Crystal, Space group, System, Functional, Result
monoclinic GaAuS2, "Cc, monoclinic", at a temperature of 300 K, r2SCAN, "median phonon group velocity (heat-carrying modes, minimum-κ direction) 1.2 km/s; median phonon scattering time for heat-carrying modes in the direction of poorest heat conduction 38 ps"
trigonal MnAs2O6, "P-31m, trigonal", at a temperature of 600 K, r2SCAN+U, "median phonon group velocity (heat-carrying modes, minimum-κ direction) 2.1 km/s; median phonon scattering time for heat-carrying modes in the direction of poorest heat conduction 5.1 ps"
tetragonal spinel Mn2CdO4, -, at a temperature of 600 K, r2SCAN+U, "median phonon group velocity (heat-carrying modes, minimum-κ direction) 2.3 km/s; median phonon scattering time for heat-carrying modes in the direction of poorest heat conduction 8.1 ps"
monoclinic W2GdKO8, "C2/c, monoclinic", at a temperature of 300 K, r2SCAN, median group speed of heat-carrying modes in the direction of best heat conduction 1.8 km/s; median lifetime of phonons carrying heat along the best-conducting direction 3.0 ps